Simulation summary

r2SCAN run on N in place of Si at the interface of C54-TiSi2(010) on Si(001), 0.67×10¹⁴ per cm² (remark: another sort of site lies lower; a nearly equal site gives another shift; an idealized interface; this method failed its lab check) finished: ΔΦBn (doped − undoped) = 0.15 eV